{"compound": "KAuBr2", "space_group": "R-3m", "method": "PET-OMat-S+D3(BJ) (machine-learned potential)", "remark": "doubtful: it relaxed to a cell whose proportions differ from the given one's by over 8%", "volume of the unit cell (hexagonal axes) [Å³]": 515.3, "number of formula units Z": 3, "volume per atom [Å³]": 42.94}